Calculated properties

pyrochlore terbium titanate; HSE; cell volume 1030 Å³; number of atoms in the cell 88
Ti2Si (space group #140); GGA-PBEsol; volume of the conventional unit cell (Z = 4) 181.6 Å³
MoTeF10 (space group #4); r2SCAN+rVV10; volume of the unit cell (24 atoms) 348.7 Å³; volume per atom 14.53 Å³
CdZn3SeTe3 (space group #38); r2SCAN+D4; cell volume V 453.4 Å³; number of formula units Z 2
LaUO2I2 (space group #99); r2SCAN+rVV10; unit-cell volume 153.5 Å³; number of atoms in the cell 6; volume per atom 25.58 Å³
Au2ZnGeS4 (space group I-42m); r2SCAN50; unit cell volume (16 atoms) 334.6 Å³; volume per atom 20.91 Å³
ordered Sb1.5As3.5Ga2 (space group #160); PET-MAD-S 1.6 (machine-learned potential) (remark: doubtful: the cells may differ in a second way, such as a distortion that only some of them made, so their differences needn't come from the stated change); unit cell volume (hexagonal axes, 42 atoms) 1035 Å³
Fe5Co4Pt (space group #123); EAM (force field) (remark: doubtful: it relaxed to a cell whose proportions differ from the given one's by over 8%); unit cell volume (Z = 1) 114.8 Å³
In2Ga2P3As (space group #42); r²SCAN; conventional cell volume 752.6 Å³; number of formula units Z 4
NaAu3ZrSe2S2 (space group #35); vdW-DF-cx; unit cell volume 456.5 Å³; number of formula units Z 2; volume per atom 25.36 Å³
Li2CuZnF8 (space group #65); r²SCAN; unit cell volume (Z = 2) 248.4 Å³
YPb3 (space group #221); SCAN; volume of the unit cell (Z = 1) 112.3 Å³